DFT results

CrMnLiF6 in P-31c | r2SCAN+U | shortest Cr–F distance: 1.92 Å | shortest Mn–F distance: 2.12 Å | shortest Li–F distance: 2.14 Å
PdRh5Sc6 in Immm | DFT-r2SCAN | density of electronic states at ε_F: 0.48 per eV per atom